{"formula": "monoclinic C4H2N5O6Rb", "sg": "Pc", "xc": "r²SCAN+rVV10", "minimum O–H interatomic distance [angstrom]": 1.01, "minimum C–H interatomic distance [angstrom]": 1.08, "minimum C–O interatomic distance [angstrom]": 1.22, "minimum O–N interatomic distance [angstrom]": 1.24, "minimum C–N interatomic distance [angstrom]": 1.31, "first-neighbor distance r(N–N) [angstrom]": 1.35}
{"formula": "V2Mn3", "sg": "I4/mmm", "xc": "r²SCAN", "minimum V–Mn interatomic distance [angstrom]": 2.57}
{"formula": "monoclinic SrGa2Cl8", "sg": "P2/c", "xc": "r²SCAN+rVV10", "minimum Ga–Cl interatomic distance [angstrom]": 2.18, "minimum Sr–Cl interatomic distance [angstrom]": 3.00}
{"formula": "orthorhombic SrCu2GaAl2", "sg": "Cmcm", "xc": "r²SCAN", "minimum Cu–Al interatomic distance [angstrom]": 2.47, "minimum Cu–Ga interatomic distance [angstrom]": 2.57, "minimum Sr–Al interatomic distance [angstrom]": 3.28}
{"formula": "cubic Co3Al", "sg": "Pm-3m", "xc": "r²SCAN", "minimum Co–Al interatomic distance [angstrom]": 2.54, "first-neighbor distance r(Co–Co) [angstrom]": 2.54}
{"formula": "orthorhombic Na2HgTe2", "sg": "Ibam", "xc": "r²SCAN+rVV10", "minimum Hg–Te interatomic distance [angstrom]": 2.88, "minimum Na–Te interatomic distance [angstrom]": 3.10}
{"formula": "orthorhombic Sr5Ga2", "sg": "Ibam", "xc": "r²SCAN", "minimum Sr–Ga interatomic distance [angstrom]": 3.22}
{"formula": "monoclinic CuVO3", "sg": "Cm", "xc": "r²SCAN", "minimum V–O interatomic distance [angstrom]": 1.64, "minimum Cu–O interatomic distance [angstrom]": 1.87}
{"formula": "La2Rh4Ga3Ge", "sg": "P-4m2", "xc": "r²SCAN", "minimum Rh–Ga interatomic distance [angstrom]": 2.50, "minimum Rh–Ge interatomic distance [angstrom]": 2.50, "minimum La–Rh interatomic distance [angstrom]": 3.23}
{"formula": "tetragonal NbPt6Sn", "sg": "P4/mmm", "xc": "r²SCAN", "minimum Nb–Pt interatomic distance [angstrom]": 2.77, "first-neighbor distance r(Pt–Pt) [angstrom]": 2.77, "minimum Pt–Sn interatomic distance [angstrom]": 2.82}
{"formula": "orthorhombic Mn5Si", "sg": "Cmmm", "xc": "r²SCAN", "minimum Mn–Si interatomic distance [angstrom]": 2.59, "first-neighbor distance r(Mn–Mn) [angstrom]": 2.60}
{"formula": "TeSe", "sg": "P1", "xc": "r²SCAN+rVV10", "first-neighbor distance r(Se–Se) [angstrom]": 2.42, "minimum Te–Se interatomic distance [angstrom]": 2.60}
{"formula": "monoclinic VZn13", "sg": "C2/m", "xc": "r²SCAN", "first-neighbor distance r(Zn–Zn) [angstrom]": 2.54, "minimum V–Zn interatomic distance [angstrom]": 2.60}
{"formula": "triclinic Eu2B5O9(OH)·H2O", "sg": "P1", "xc": "r²SCAN", "minimum H–O interatomic distance [angstrom]": 0.97, "minimum B–O interatomic distance [angstrom]": 1.37, "minimum Eu–O interatomic distance [angstrom]": 2.50}
{"formula": "skutterudite IrSb3", "xc": "r²SCAN", "minimum Ir–Sb interatomic distance [angstrom]": 2.64}
{"formula": "monoclinic CeU2O7", "sg": "C2/m", "xc": "r²SCAN+U", "minimum U–O interatomic distance [angstrom]": 2.07, "minimum Ce–O interatomic distance [angstrom]": 2.29}